DFT results

tetragonal LaMgGa2Al (I-4m2); DFT-PBEsol; DOS near EF (about ±0.2 eV) 0.488 states/eV per atom; Hill-averaged shear modulus GH 43.83 GPa; Young's modulus (Voigt–Reuss–Hill average) 108.6 GPa; elastic stiffness coefficient c11 121.1 GPa; elastic stiffness coefficient c12 43.86 GPa; elastic stiffness coefficient c13 45.30 GPa
La2Fe2O3S2 (I4/mmm), +2.4% uniaxial strain along [110]; DFT-PBEsol (remark: doubtful: two programs disagree under PBEsol); DOS near EF (about ±0.2 eV) 0.477 states/eV per atom; spin polarisation of the electronic states near the Fermi level -46.37 %; applied uniaxial stress (σ > 0 for tension) 3.769 GPa
ScCoGe, film with its surfaces parallel to the (10-10) planes, film thickness ~11 Å, plane indexed on the ordered lattice, Y replacing the outermost Sc atoms; DFT-HSE06; DOS near EF (about ±0.2 eV) 0.503 states/eV per atom
GeSi8C (R3m), +0.5% biaxial strain in the (10-10) plane; DFT-r2SCAN; DOS near EF (about ±0.2 eV) 0.041 states/eV per atom; E_strained − E_unstrained 0.626 meV atom⁻¹; average in-plane stress (σxx + σyy)/2 (tensile > 0) 1.098 GPa
hexagonal Hf2GaN (P63/mmc), [1-100] axis strained uniaxially by +1%; LAK; DOS near EF (about ±0.2 eV) 0.288 states/eV per atom
orthorhombic Mn2B2Si (Cmmm), -1.6% biaxial strain parallel to (001); DFT-PBEsol; DOS near EF (about ±0.2 eV) 0.558 states/eV per atom; E_strained − E_unstrained 9.033 meV atom⁻¹; average in-plane stress (σxx + σyy)/2 (tensile > 0) -10.97 GPa
cubic TiFe4Pd (F-43m); DFT-r2SCAN (remark: doubtful); DOS near EF (about ±0.2 eV) 0.774 states/eV per atom; spin polarisation of the electronic states near the Fermi level -70.05 %; largest on-site spin moment 2.723 μ_B
tetragonal PdNi3Si2 (P4mm); MS2; DOS near EF (about ±0.2 eV) 0.161 states/eV per atom
rhombohedral Pt2NiAl3 (R3m), -0.5% biaxial strain parallel to (11-20); mBEEF; DOS near EF (about ±0.2 eV) 0.465 states/eV per atom
trigonal Ga3AlP2Bi2 (P3m1); OFR2; DOS near EF (about ±0.2 eV) 0.102 states/eV per atom
tetragonal LaAuN (P4/nmm); TPSS; DOS near EF (about ±0.2 eV) 0.322 states/eV per atom
orthorhombic W3CrB4 (Imm2), (100) surface plane, film thickness 7.7 Å; DFT-HSE06; DOS near EF (about ±0.2 eV) 0.445 states/eV per atom
FePd6Ir (P4/mmm); DFT-PBEsol; DOS near EF (about ±0.2 eV) 1.322 states/eV per atom; spin polarisation of the electronic states near the Fermi level -6.15 %; largest on-site spin moment 3.215 μ_B; M_orb for the most magnetic atomic species 0.027 μ_B
trigonal Ta2AgTe4 (P3m1); DFT-HSE06; DOS near EF (about ±0.2 eV) 0.417 states/eV per atom
cubic RuPdZnGa (F-43m), (110) surface plane, film thickness 8.5 Å; DFT-PBEsol; DOS near EF (about ±0.2 eV) 0.568 states/eV per atom
cubic RhPtAgAl (F-43m), P = 5 GPa; DFT-PBEsol; DOS near EF (about ±0.2 eV) 0.624 states/eV per atom; ⟨vF⟩ 4.192 10⁵ m/s